{"compound": "AlNi2Ba2", "space_group": "No. 15", "method": "DFT (r2SCAN)", "46 component of the elastic stiffness tensor in Voigt notation [GPa]": 4.8}
{"compound": "MnCaP2O7", "space_group": "No. 2", "method": "r²SCAN+U", "44 component of the elastic stiffness tensor in Voigt notation [GPa]": 39.4, "55 component of the elastic stiffness tensor in Voigt notation [GPa]": 53.5, "66 component of the elastic stiffness tensor in Voigt notation [GPa]": 44.4, "14 component of the elastic stiffness tensor in Voigt notation [GPa]": -1.6, "15 component of the elastic stiffness tensor in Voigt notation [GPa]": -20.0, "16 component of the elastic stiffness tensor in Voigt notation [GPa]": 1.2}
{"compound": "chalcopyrite BeSiN2", "method": "DFT (r2SCAN)", "11 component of the elastic stiffness tensor in Voigt notation [GPa]": 389, "12 component of the elastic stiffness tensor in Voigt notation [GPa]": 150, "13 component of the elastic stiffness tensor in Voigt notation [GPa]": 162, "33 component of the elastic stiffness tensor in Voigt notation [GPa]": 427, "44 component of the elastic stiffness tensor in Voigt notation [GPa]": 256, "66 component of the elastic stiffness tensor in Voigt notation [GPa]": 243}
{"compound": "Sn2KBr5", "space_group": "No. 140", "method": "r²SCAN+rVV10", "11 component of the elastic stiffness tensor in Voigt notation [GPa]": 31.5, "12 component of the elastic stiffness tensor in Voigt notation [GPa]": 13.3, "13 component of the elastic stiffness tensor in Voigt notation [GPa]": 9.7, "33 component of the elastic stiffness tensor in Voigt notation [GPa]": 24.6, "44 component of the elastic stiffness tensor in Voigt notation [GPa]": 9.3, "66 component of the elastic stiffness tensor in Voigt notation [GPa]": 15.5}
{"compound": "Y2HfN3", "space_group": "I4/mmm", "method": "DFT (r2SCAN)", "11 component of the elastic stiffness tensor in Voigt notation [GPa]": 384, "12 component of the elastic stiffness tensor in Voigt notation [GPa]": 117, "13 component of the elastic stiffness tensor in Voigt notation [GPa]": 88.6, "33 component of the elastic stiffness tensor in Voigt notation [GPa]": 413, "44 component of the elastic stiffness tensor in Voigt notation [GPa]": 142, "66 component of the elastic stiffness tensor in Voigt notation [GPa]": 158}
{"compound": "Ca2MgTaO6", "space_group": "P21/c", "method": "DFT (r2SCAN)", "44 component of the elastic stiffness tensor in Voigt notation [GPa]": 72.6, "55 component of the elastic stiffness tensor in Voigt notation [GPa]": 59.7, "66 component of the elastic stiffness tensor in Voigt notation [GPa]": 58.5, "15 component of the elastic stiffness tensor in Voigt notation [GPa]": -4.0, "25 component of the elastic stiffness tensor in Voigt notation [GPa]": -2.7, "35 component of the elastic stiffness tensor in Voigt notation [GPa]": 12.0}
{"compound": "Ca3Mn2O6", "space_group": "I4/mmm", "method": "r²SCAN+U", "11 component of the elastic stiffness tensor in Voigt notation [GPa]": 291, "12 component of the elastic stiffness tensor in Voigt notation [GPa]": 117, "13 component of the elastic stiffness tensor in Voigt notation [GPa]": 64.4, "33 component of the elastic stiffness tensor in Voigt notation [GPa]": 203, "44 component of the elastic stiffness tensor in Voigt notation [GPa]": 67.9, "66 component of the elastic stiffness tensor in Voigt notation [GPa]": 105}
{"compound": "Bi4Au2Pd", "space_group": "No. 12", "method": "r²SCAN+rVV10", "46 component of the elastic stiffness tensor in Voigt notation [GPa]": 7.9}
{"compound": "FeMgSr2O6", "space_group": "No. 225", "method": "r²SCAN+U", "11 component of the elastic stiffness tensor in Voigt notation [GPa]": 254, "12 component of the elastic stiffness tensor in Voigt notation [GPa]": 83.2, "44 component of the elastic stiffness tensor in Voigt notation [GPa]": 84.8}
{"compound": "YScCF2", "space_group": "P3m1", "method": "DFT (r2SCAN)", "11 component of the elastic stiffness tensor in Voigt notation [GPa]": 238, "12 component of the elastic stiffness tensor in Voigt notation [GPa]": 91.1, "13 component of the elastic stiffness tensor in Voigt notation [GPa]": 91.5, "33 component of the elastic stiffness tensor in Voigt notation [GPa]": 143, "44 component of the elastic stiffness tensor in Voigt notation [GPa]": 97.4, "14 component of the elastic stiffness tensor in Voigt notation [GPa]": -15.7}
{"compound": "NiMoW2B3", "space_group": "No. 63", "method": "DFT (r2SCAN)", "44 component of the elastic stiffness tensor in Voigt notation [GPa]": 209, "55 component of the elastic stiffness tensor in Voigt notation [GPa]": 240, "66 component of the elastic stiffness tensor in Voigt notation [GPa]": 247}
{"compound": "NiMn2SnO6", "space_group": "P1", "method": "r²SCAN+U", "45 component of the elastic stiffness tensor in Voigt notation [GPa]": -0.8, "46 component of the elastic stiffness tensor in Voigt notation [GPa]": 2.8, "56 component of the elastic stiffness tensor in Voigt notation [GPa]": 6.2}
{"compound": "C10H16BrN3", "space_group": "No. 9", "method": "r²SCAN+rVV10", "11 component of the elastic stiffness tensor in Voigt notation [GPa]": 12.5, "12 component of the elastic stiffness tensor in Voigt notation [GPa]": 9.9, "13 component of the elastic stiffness tensor in Voigt notation [GPa]": 9.5, "22 component of the elastic stiffness tensor in Voigt notation [GPa]": 13.1, "23 component of the elastic stiffness tensor in Voigt notation [GPa]": 10.1, "33 component of the elastic stiffness tensor in Voigt notation [GPa]": 24.0}
{"compound": "In2ZnSr3", "space_group": "No. 65", "method": "DFT (r2SCAN)", "44 component of the elastic stiffness tensor in Voigt notation [GPa]": 27.8, "55 component of the elastic stiffness tensor in Voigt notation [GPa]": 29.9, "66 component of the elastic stiffness tensor in Voigt notation [GPa]": 1.0}
{"compound": "In3YSe6", "space_group": "No. 11", "method": "r²SCAN+rVV10", "46 component of the elastic stiffness tensor in Voigt notation [GPa]": 2.6}
{"compound": "LiCrP2O7", "space_group": "P21", "method": "r²SCAN+U and HSE06", "11 component of the elastic stiffness tensor in Voigt notation [GPa]": 164, "12 component of the elastic stiffness tensor in Voigt notation [GPa]": 47.1, "13 component of the elastic stiffness tensor in Voigt notation [GPa]": 54.4, "22 component of the elastic stiffness tensor in Voigt notation [GPa]": 134, "23 component of the elastic stiffness tensor in Voigt notation [GPa]": 59.4, "33 component of the elastic stiffness tensor in Voigt notation [GPa]": 143}
{"compound": "TiGeTe4", "space_group": "No. 36", "method": "r²SCAN+rVV10 and r²SCAN", "44 component of the elastic stiffness tensor in Voigt notation [GPa]": 19.9, "55 component of the elastic stiffness tensor in Voigt notation [GPa]": 24.2, "66 component of the elastic stiffness tensor in Voigt notation [GPa]": 13.8}
{"compound": "InAsO4", "space_group": "No. 88", "method": "DFT (r2SCAN)", "16 component of the elastic stiffness tensor in Voigt notation [GPa]": 0.9}
{"compound": "AuCoSc2C", "space_group": "No. 123", "method": "DFT (r2SCAN)", "11 component of the elastic stiffness tensor in Voigt notation [GPa]": 253, "12 component of the elastic stiffness tensor in Voigt notation [GPa]": 48.7, "13 component of the elastic stiffness tensor in Voigt notation [GPa]": 69.9, "33 component of the elastic stiffness tensor in Voigt notation [GPa]": 348, "44 component of the elastic stiffness tensor in Voigt notation [GPa]": 56.5, "66 component of the elastic stiffness tensor in Voigt notation [GPa]": 50.1}
{"compound": "C5H7N5O6", "space_group": "P-1", "method": "r²SCAN+rVV10", "11 component of the elastic stiffness tensor in Voigt notation [GPa]": 40.3, "12 component of the elastic stiffness tensor in Voigt notation [GPa]": 19.9, "13 component of the elastic stiffness tensor in Voigt notation [GPa]": 30.7, "22 component of the elastic stiffness tensor in Voigt notation [GPa]": 38.4, "23 component of the elastic stiffness tensor in Voigt notation [GPa]": 28.5, "33 component of the elastic stiffness tensor in Voigt notation [GPa]": 58.7}
{"compound": "Mo2V5", "space_group": "No. 12", "method": "DFT (r2SCAN)", "46 component of the elastic stiffness tensor in Voigt notation [GPa]": -24.7}
{"compound": "In2ZnBiO6", "space_group": "No. 146", "method": "DFT (r2SCAN)", "15 component of the elastic stiffness tensor in Voigt notation [GPa]": -9.1}
{"compound": "Rb3GeS3", "space_group": "C2/m", "method": "r²SCAN+rVV10", "11 component of the elastic stiffness tensor in Voigt notation [GPa]": 46.4, "12 component of the elastic stiffness tensor in Voigt notation [GPa]": 11.7, "13 component of the elastic stiffness tensor in Voigt notation [GPa]": 16.5, "22 component of the elastic stiffness tensor in Voigt notation [GPa]": 36.8, "23 component of the elastic stiffness tensor in Voigt notation [GPa]": 15.6, "33 component of the elastic stiffness tensor in Voigt notation [GPa]": 42.0}
{"compound": "MoTaO5", "space_group": "No. 15", "method": "r²SCAN+U", "11 component of the elastic stiffness tensor in Voigt notation [GPa]": 541, "12 component of the elastic stiffness tensor in Voigt notation [GPa]": 54.4, "13 component of the elastic stiffness tensor in Voigt notation [GPa]": 129, "22 component of the elastic stiffness tensor in Voigt notation [GPa]": 459, "23 component of the elastic stiffness tensor in Voigt notation [GPa]": 144, "33 component of the elastic stiffness tensor in Voigt notation [GPa]": 280}